Q: What does DFT-r2SCAN give for Sc2Se3 (scandium sesquiselenide) (Immm, #71) (+0.5% [010] uniaxial strain)?
A: The longest distance from Sc to its first shell of neighbours is 2.720 Å and the mean transverse strain is -0.112 %.